{"compound": "TaMoFe4", "space_group": "F-43m", "method": "r2SCAN meta-GGA", "calculated band-gap energy (incl. SOC) [eV]": 0.00}
{"compound": "Mg3Au4Al2", "space_group": "C2/m", "method": "r2SCAN meta-GGA", "calculated band-gap energy (incl. SOC) [eV]": 0.00}
{"compound": "YbAuSb", "space_group": "P63mc", "method": "HSE06 hybrid DFT", "calculated band-gap energy (incl. SOC) [eV]": 0.00}
{"compound": "Sc6Ge2Te3Se", "space_group": "C2/m", "method": "HSE06 hybrid DFT", "calculated band-gap energy (incl. SOC) [eV]": 0.00}